[r2SCAN] Al1 B2 Li3 O6 (space group P-1), at 600 K: frequency below which phonons contribute 50% of κL in 100 nm grains = 87 1/cm, frequency below which phonons contribute 90% of κL in 100 nm grains = 432 1/cm
[r2SCAN] Li2 Nd1 Pm1 Se4 (space group P2/m): electron density-of-states effective mass = 0.95 m_e, electron effective density of states (Nc) at room temperature = 2.3e+19 cm⁻³, energy separation to the next conduction band = 0.01 eV, effective hole mass = 0.74 m_e, mh* (DOS) = 1.5 m_e, effective density of states for holes at room temperature = 4.4e+19 cm⁻³
[r²SCAN+rVV10] Cl1 H1 Mg1 S1 (space group P63mc): energy above the hull (EAH) = 46 meV atom⁻¹, atomisation energy per atom = 3.43 eV atom⁻¹, crystal density = 2.08 g cm⁻³
[r²SCAN+rVV10] Ge8 Ir8 K3 Na1 Zn4 (space group P4mm): crystal density = 8.98 g cm⁻³, energy above the lowest-energy combination of other phases = 157 meV atom⁻¹, atomisation energy per atom = 4.50 eV atom⁻¹, N(EF) = 0.25 per eV per atom
[r2SCAN] Cu2MgRh4S8 (space group R-3m): computed band gap = 0.34 eV
[r2SCAN] Au4 Ba1 Ge12 (space group Im-3): EFG tensor eigenvalue Vzz for Ba = 0.00 ×10²¹ V/m², EFG tensor eigenvalue Vzz for Ge = -7.50 ×10²¹ V/m², quadrupole asymmetry parameter for germanium = 0.18, size of the Ge NMR quadrupolar coupling CQ = 35.5 MHz, maximum germanium nuclear quadrupole resonance (NQR) frequency = 5.91 MHz
[r2SCAN] Cu2 Mg1 Rh1 (space group P4/mmm): interband imaginary permittivity ε″ at 0.5 eV = 27, interband imaginary permittivity ε″ at 0.75 eV = 18, interband imaginary permittivity ε″ at 1 eV = 20, interband imaginary permittivity ε″ at 1.25 eV = 20, interband imaginary permittivity ε″ at 1.5 eV = 20, interband imaginary permittivity ε″ at 2 eV = 20
[r2SCAN] Co1 Ni1 Ru1 W1 (space group Pmmm): unscreened intraband plasma energy = 3.99 eV, smallest principal value of unscreened ħω_p = 3.64 eV, lowest plasmon excitation energy = 16.91 eV, plasmonic FOM (−Re ε/Im ε) at 633 nm = 0.08, solar absorptivity of the opaque material = 33 %, T_lum (film thickness 10 nm) = 10 %
[PBE] C14 ScMn2 (space group P63/mmc): average volume per atom = 14.0 Å3/atom
[r²SCAN with HSE06 band edges] Ca2Mg2GeSi (space group P4mm), interstitial H, in the growth that favours it most: formation energy with the Fermi level at midgap = 0.54 eV
[r²SCAN+U] Cr5 F30 Hg1 Sc5 (space group I-4) (remark: the magnetic order is undecided): magnetic moment per atom = 0.07 μB per atom
[r²SCAN + SOC] MnFeCo2 (space group P4/mmm): spin-only magnetisation = 2.30 T
[r²SCAN+rVV10] CuSb2Xe4F20 (space group I-4): F c-axis RMS displacement at 298 K = 0.204 angstrom, rms displacement of F perpendicular to c at 298 K = 0.228 angstrom
[r²SCAN with HSE06 band edges] Al1 Ba3 F9 (space group Pnma), native aluminum interstitial (Al_i), in the growth that favours it most (remark: further charges may be stable): formation energy E_f of the defect with charge -3 for a Fermi level at the top of the valence band = 26.37 eV
[r2SCAN] IrBi3 (space group Im-3): crystal density = 11.82 g cm⁻³, energy above the lowest-energy combination of other phases = -20 meV atom⁻¹, atomisation energy per atom = 3.54 eV atom⁻¹, N(EF) = 0.05 per eV per atom
[r2SCAN] Ba6Pt2Zn (space group P-31m): shear modulus = 9 GPa, E-modulus = 22 GPa
[r2SCAN] SrMgIn3 (space group I-4m2), (001) surface, ending in half a plane of Sr over In: electron work function = 3.13 eV
[r2SCAN] B2 Ca3 Pt7 (space group R-3m) (remark: metallic, and in good metals electrons carry most of the heat): Pugh's ductility index (B/G) = 2.25, longitudinal elastic wave velocity (vl) = 4.42 km/s, shear wave velocity = 2.33 km/s, Debye sound velocity vD = 2.61 km/s, Debye characteristic temperature = 305 K, κL,min = 0.78 W/m·K
[r²SCAN+rVV10] C2/m TaAs2(20-1) on F-43m CdS(110): shortest interatomic distance across the interface = 2.32 angstrom, interfacial dipole = 0.262 eV
[r2SCAN] TaNi12Ga3 (space group P4/mmm): spontaneous magnetization = 0.12 T, P(EF) = -67 %
[r²SCAN+rVV10] Ca1 Rb1 S4 V1 (space group P21/m): formation enthalpy = -1.55 eV atom⁻¹
[r²SCAN+rVV10] Ba1 In2 Sb4 (space group Pnma): shortest In–Sb bond length = 2.79 angstrom, shortest Ba–Sb bond length = 3.55 angstrom
[r²SCAN+rVV10] cubic CdTe(110)/monoclinic Bi2In4S9(001) stack: work of separation = 0.34 J/m2, shortest interatomic distance across the interface = 2.65 angstrom, interfacial dipole = 0.17 eV
[PBEsol] Al1 Sn1 Ta1 (space group Imma) (remark: doubtful: the cell and its end members may not have kept one structure): ΔE_mix vs. I4/mcm TaSn2 and I4/mcm TaAl2 = 41.79 meV atom⁻¹